Calculated properties

r2SCAN predicts that Mg6Ir2Pd (P-3m1) has a bulk resistivity times mean free path along the axis where the product is largest of 24.6 ×10⁻¹⁶ Ω m².
r2SCAN predicts that Ru₃Ir₅ (Cmmm) has a bulk resistivity times mean free path along the axis where the product is largest of 4.47 ×10⁻¹⁶ Ω m².
r2SCAN gives LaPdAl₄Ge₂ (R-3m) a bulk resistivity times mean free path along the axis where the product is largest of 65.4 ×10⁻¹⁶ Ω m².
r2SCAN predicts that MoZnGa₂ (I4/mmm) has a bulk resistivity times mean free path along the axis where the product is largest of 61.8 ×10⁻¹⁶ Ω m².
r2SCAN predicts that La₃Pd₃Ge₈ (C2/m) has a bulk resistivity times mean free path along the axis where the product is largest of 37.6 ×10⁻¹⁶ Ω m².
r²SCAN+U predicts that Ba₂CuIr₃O₁₂ (P-1) has a bulk resistivity times mean free path along the axis where the product is largest of 101 ×10⁻¹⁶ Ω m² and a spin polarization P of the electric current of -43 %.
r2SCAN gives Sc₃RhInAl₂Ge₂ (Amm2) a bulk resistivity times mean free path along the axis where the product is largest of 32.2 ×10⁻¹⁶ Ω m².
r²SCAN+rVV10 predicts that SnBi (C2/m) has a bulk resistivity times mean free path along the axis where the product is largest of 11.2 ×10⁻¹⁶ Ω m².
r2SCAN gives SrMg3Rh (P21/m) a bulk resistivity times mean free path along the axis where the product is largest of 24.1 ×10⁻¹⁶ Ω m².
r2SCAN gives CaY₂MgO (P4/mmm) a bulk resistivity times mean free path along the axis where the product is largest of 78.6 ×10⁻¹⁶ Ω m².
r2SCAN gives ScFe₆Ga₆ (Immm) a bulk resistivity times mean free path along the axis where the product is largest of 28.5 ×10⁻¹⁶ Ω m² and a spin polarization P of the electric current of 70 %.
r2SCAN gives Zr₆RuIn (R-3) a bulk resistivity times mean free path along the axis where the product is largest of 20.8 ×10⁻¹⁶ Ω m².